DFT results

[r²SCAN] Ba7Cl2F12 (#174): refractive indices for light polarised (across c) = 1.603, refractive indices for light polarised (along c) = 1.606
[r²SCAN] BaZn2(BO3)2 (P212121): refractive indices for light polarised (along a) = 1.768, refractive indices for light polarised (along b) = 1.718, refractive indices for light polarised (along c) = 1.764